compound & symmetry & system & functional & remark & result & observed \\
\hline
K3PbIrO6 & R-3c & - & DFT-r2SCAN & - & elastic constant (C11) 73.2 GPa; elastic constant (C12) 28.7 GPa; elastic constant (C13) 20.5 GPa; elastic constant (C33) 211 GPa; elastic constant (C44) 21.7 GPa; elastic constant (C14) 1.4 GPa & - \\
tetragonal LaAl$_{6}$ & P4/nbm & - & DFT-r2SCAN & - & states at the Fermi level 0.17 per eV per atom & - \\
monoclinic CaBiO$_{3}$ & P2$_{1}$/c & (001) surface plane, terminated by O over O and 2 Bi, from the bulk band edges & DFT-r2SCAN & - & surface electron affinity 3.88 eV & - \\
orthorhombic PdPt$_{3}$Ga$_{2}$ & Pmc2$_{1}$ & - & DFT-r2SCAN & - & mean Bader basin volume (Pd) 15.5 Å³; mean Bader basin volume (Pt) 17.7 Å³; mean Bader basin volume (Ga) 10.2 Å³ & - \\
YLuH4 & P4/nmm & 2 + 2 superlattice & DFT-PBEsol & - & bulk modulus 93 GPa & - \\
BaSrCrO4 & P21/m & - & r2SCAN+U & - & elastic constant (C46) -9.9 GPa & - \\
monoclinic C$_{11}$H$_{22}$N$_{2}$S$_{4}$ & P2$_{1}$ & - & r2SCAN+rVV10 & - & hole mass (along c) 8.1 m_e; hole mass (along b) 24 m_e & - \\
CuInTe$_{2}$ (103) [I$\bar{4}$2d]/CuInO$_{2}$ (11$\bar{2}$0) [R$\bar{3}$m] stack & - & - & r2SCAN+rVV10 & - & work of separation 0.955 J/m²; shortest distance across 1.98 Å; interface dipole 0.366 eV & - \\
orthorhombic Cu$_{6}$AlGe & Pmm2 & - & DFT-r2SCAN & - & plasma energy 7.3 eV; root mean square Fermi speed 0.95 ×10⁶ m/s; coupling weighted logarithmic mean phonon energy 16 meV; coupling weighted root mean square phonon energy 20 meV; lambda times mean square phonon energy 110 meV²; phonon energy below which half of lambda lies 16 meV & - \\
tetragonal LuMn$_{4}$P$_{2}$ & P4$_{2}$/mnm & - & DFT-r2SCAN & - & calculated band gap 0.00 eV & - \\
HfSi$_{2}$ (010) [Cmcm]/AlN (11$\bar{2}$0) [P6$_{3}$mc] stack & - & - & r2SCAN+rVV10 & - & shortest distance across 2.14 Å & - \\
Ag3SbO4 & P-43n & - & DFT-HSE06 & doubtful & calculated band gap 0.70 eV & - \\
CdCl2-type cadmium(II) bromide & - & - & r2SCAN+D3(BJ) & - & lattice constant a 3.992 Å; lattice constant c 18.87 Å; density 5.208 g/cm³; mean distance to the nearest neighbour 2.787 Å; mean spacing of the layers 6.289 Å & a = 3.95 Å, density = 5.192 g/cm³ (C19) \\
rhombohedral CsAsPo$_{2}$ & R$\bar{3}$m & - & r2SCAN+rVV10 shifted to the HSE06 gap & - & calculated onset above band gap 0.24 eV; onset of direct absorption at 10 per μm 1.16 eV; direct absorption at 589 nm 59 per μm; efficiency of an ideal solar cell 0.5 μm thick by direct absorption 9.4 % & - \\
Rb2NiAs2 & Cmcm & - & r2SCAN+rVV10 shifted to the HSE06 gap & - & refractive index at long wavelengths 2.63; electronic permittivity 6.93; refractive index at 589 nm 3.41; birefringence at long wavelengths 0.242; birefringence at 589 nm 0.589; onset of direct absorption at 1 per μm 1.97 eV & - \\
orthorhombic CuSn$_{3}$As$_{4}$ & Pmn2$_{1}$ & - & r2SCAN+rVV10 & - & plasma frequency 3.26 eV; rms Fermi velocity 6.20 ×10⁵ m/s; resistivity times mean free path 30.8 ×10⁻¹⁶ Ω m²; lowest plasma frequency 1.64 eV; highest plasma frequency 5.14 eV; resistivity times mean free path along best axis 13.1 ×10⁻¹⁶ Ω m² & - \\